Calculated properties

HISS run on iron monosilicide [Pm-3m, No. 221], +3% biaxial strain in the (001) plane finished: density of states within about 0.2 eV of the Fermi level = 0.048 states/eV per atom, energy relative to the unstrained cell = 36.41 meV/atom, mean in-plane stress, positive in tension = 19.08 GPa
optPBE-vdW run on Sc2SbSe [Pnma], (100) surface, 16.9 Å film finished: density of states within about 0.2 eV of the Fermi level = 0.590 states/eV per atom
DFT (LDA) run on Hf2ZnGa [P4/mmm, No. 123] finished: density of states within about 0.2 eV of the Fermi level = 0.736 states/eV per atom, mean Fermi velocity = 3.643 10⁵ m/s
DFT (PBEsol) run on CrIr3 [Pm-3m, No. 221], +1.5% biaxial strain in the (110) plane, other dimensions held finished: density of states within about 0.2 eV of the Fermi level = 0.738 states/eV per atom, mean Fermi velocity = 5.493 10⁵ m/s, spin polarisation near the Fermi level = 41.55 %, largest spin moment on one atom = 1.728 μB, energy relative to the unstrained cell = 15.74 meV/atom, mean in-plane stress, positive in tension = 11.96 GPa
vdW-DF-C09 run on Pd2Co3In3 [P-62m, No. 189] finished: density of states within about 0.2 eV of the Fermi level = 1.285 states/eV per atom, spin polarisation near the Fermi level = -70.66 %, largest spin moment on one atom = 1.363 μB
DFT (r2SCAN) run on Y4AuZn [P4/mmm, No. 123], +2.4% biaxial strain in the (001) plane finished: density of states within about 0.2 eV of the Fermi level = 1.337 states/eV per atom, energy relative to the unstrained cell = 9.073 meV/atom, mean in-plane stress, positive in tension = 2.061 GPa
DFT (r2SCAN) run on Au2AgInSb [P3m1, No. 156] finished: density of states within about 0.2 eV of the Fermi level = 0.369 states/eV per atom, Drude plasma energy (mean over directions) = 6.243 eV, Drude plasma energy (in the basal plane) = 6.543 eV, Drude plasma energy (along c) = 5.596 eV, resistivity times mean free path, ρλ (mean over directions) = 12.62 10⁻¹⁶ Ω m², resistivity times mean free path, ρλ (in the basal plane) = 11.80 10⁻¹⁶ Ω m²
DFT (PBEsol) run on W2Ru5Ni [Amm2, No. 38], -1% biaxial strain in the (001) plane finished: density of states within about 0.2 eV of the Fermi level = 0.656 states/eV per atom, energy relative to the unstrained cell = 5.382 meV/atom, mean in-plane stress, positive in tension = -6.509 GPa
OFR2 run on TiAg2 [P4/nmm, No. 129] (remark: doubtful) finished: density of states within about 0.2 eV of the Fermi level = 0.472 states/eV per atom
r2SCAN+D3(BJ)+SOC run on Ta4Pt [I4/m], (100) surface, 7.1 Å film finished: density of states within about 0.2 eV of the Fermi level = 0.812 states/eV per atom
DFT (r2SCAN) run on TaPd3 [P63/mmc, No. 194], (10-10) slab, 14.2 Å film finished: density of states within about 0.2 eV of the Fermi level = 0.549 states/eV per atom
hybrid DFT (HSE06) run on LiNbPt2 [P4/mmm, No. 123], +1% biaxial strain in the (001) plane finished: density of states within about 0.2 eV of the Fermi level = 0.414 states/eV per atom, mean Fermi velocity = 8.091 10⁵ m/s